Calculated properties

Calculations on Tl2Hg3S4 (C2/c) with HSE06 yield a cell volume of 1033 Å³ and a number of formula units Z of 4. Calculations on Eu2I3Br (P3m1) with r²SCAN+rVV10 yield a cell volume of 494.5 Å³, a number of formula units Z of 2 and a volume per atom of 41.21 Å³. Calculations on Sn2As2Se5 (P-3m1) with r²SCAN+rVV10 yield a cell volume (9 atoms) of 221.0 Å³. Calculations on InGaPSb (P3m1) with PBE yield a cell volume of 113.1 Å³ and a number of formula units Z of 1. Calculations on Rb2NaRhBr6 (P-3m1) with HSE06 yield a cell volume of 347.8 Å³ and a number of atoms in the cell of 10. Calculations on RbBiS2 (R-3m) with LDA yield a cell volume (hexagonal axes) of 324.4 Å³ and a number of atoms in the cell of 12. Calculations on CsCrP2Se2S5 (C2) with r²SCAN+rVV10 yield a cell volume (Z = 2) of 568.7 Å³. With r2SCAN, we obtain for NbFe2Rh3 (P4mm) a cell volume of 327.6 Å³, a number of atoms in the cell of 24 and a volume per atom of 13.65 Å³. Calculations on ZrTi3V8N4 (I4mm) with PET-OMat-S (machine-learned potential) yield a cell volume (32 atoms) of 390.1 Å³. With PBE+D3(BJ), we obtain for Cd2SeTe (P-4m2) a cell volume of 125.1 Å³ and a number of formula units Z of 1. With PBE, we obtain for InAl3P2As2 (Pm) a cell volume (8 atoms) of 187.7 Å³. With PBEsol, we obtain for Ta2W2CN3 (P3m1) a cell volume of 83.48 Å³, a number of formula units Z of 1 and a volume per atom of 10.43 Å³. Calculations on MoSn2 (I4/mcm) with r2SCAN yield a cell volume of 249.2 Å³ and a number of formula units Z of 4. With HISS, we obtain for TiNbGe4 (F222) a cell volume of 374.6 Å³, a number of atoms in the cell of 24 and a volume per atom of 15.61 Å³. Calculations on Y2F3Cl3 (P-6m2) with r²SCAN+rVV10 yield a cell volume (Z = 1) of 135.0 Å³. With r2SCAN, we obtain for ZrTc2 (Fd-3m) a cell volume of 408.0 Å³ and a number of atoms in the cell of 24.